Calculated properties

According to PET-OMat-S+D3(BJ) (machine-learned potential), monoclinic MgB2Se2S2 in Cm has a unit cell volume (Z = 2) of 251.3 Å³. At the r2SCAN+rVV10 level, Mn2PSe in C2 shows a unit cell volume of 351.5 Å³, a number of formula units Z of 4 and a volume per atom of 21.97 Å³. According to PW91, SrHfCu2Sb4 in P4mm has a unit cell volume (8 atoms) of 189.2 Å³. At the PBEsol level, trigonal AlGaP2 in P3m1 shows a unit cell volume of 243.5 Å³, a number of formula units Z of 3 and a volume per atom of 20.29 Å³. At the r2SCAN level, orthorhombic PdScSi in Pnma shows a unit cell volume of 198.4 Å³ and a number of formula units Z of 4. According to r2SCAN, Sc7Cl12 in R3 has a unit cell volume (hexagonal axes) of 1310 Å³, a number of atoms in the cell of 57 and a volume per atom of 22.98 Å³. At the PET-OMat-S (machine-learned potential) level, hexagonal Ru2B3 in P6_3/mmc shows a unit cell volume of 94.55 Å³, a number of atoms in the cell of 10 and a volume per atom of 9.455 Å³. According to PBEsol, cubic BiFeTa in F-43m has a unit cell volume of 216.8 Å³ and a number of atoms in the cell of 12.